{"compound": "HoSBr", "space_group": "Pmmn", "system": "start: r²SCAN", "method": "GW (G0W0@r2SCAN)", "remark": "4f levels left out", "calculated band gap [eV]": 4.68}
{"compound": "CsPaSe3", "space_group": "Cmcm", "method": "HSEsol", "calculated band gap [eV]": 2.14}
{"compound": "Pb3As2S8", "space_group": "R-3c", "method": "HSE06 with spin-orbit coupling", "calculated band gap [eV]": 2.17}
{"compound": "C2H3Cd2N3O5S", "space_group": "C2/c", "method": "r2SCAN+rVV10", "calculated band gap [eV]": 4.26}
{"compound": "Mn2Ti3O8", "space_group": "C2/m", "method": "r2SCAN+U", "calculated band gap [eV]": 2.06}
{"compound": "YCdInS4", "space_group": "Imma", "method": "r²SCAN", "calculated band gap [eV]": 1.63}
{"compound": "BeAg2I4", "space_group": "I-42m", "method": "HSE", "calculated band gap [eV]": 3.58}
{"compound": "GaSbO4", "space_group": "P2_1/c", "method": "HSE", "calculated band gap [eV]": 3.04}
{"compound": "Ge2H12B2N2", "space_group": "P21/c", "system": "at 4 GPa", "method": "LAK", "calculated band gap [eV]": 3.93}
{"compound": "Ta2Al", "space_group": "I4_1/amd", "method": "v2-sregTM", "calculated band gap [eV]": 0.00, "measured": "Ta2Al (P42/mnm): band gap = 0 eV (metallic, no gap)"}
{"compound": "Pb4MgS3Se2", "space_group": "I4mm", "method": "HSE", "calculated band gap [eV]": 1.22}
{"compound": "SiTe", "space_group": "Cmc2_1", "system": "(010) biaxial strain, ε∥ = -3%, ε⊥ = 0", "method": "evGW@r2SCAN", "calculated band gap [eV]": 1.07, "measured": "unstrained SiTe (amorphous): optical gap = 1.24 eV (mobility edge to mobility edge transition, pump-probe reflectivity)"}
{"compound": "Ti6RuBi", "space_group": "Pm-3", "system": "pressure: 6 GPa", "method": "PBEsol+SOC", "calculated band gap [eV]": 0.00}
{"compound": "Ba2PbCeO6", "space_group": "P2_1/c", "method": "HSE", "calculated band gap [eV]": 3.74}
{"compound": "PdZrF6", "space_group": "R-3", "method": "r²SCAN", "calculated band gap [eV]": 2.55}
{"compound": "Pd3AuSn", "space_group": "C2/c", "system": "(001) surface plane, 6.9 Å thin film", "method": "OFR2", "calculated band gap [eV]": 0.00}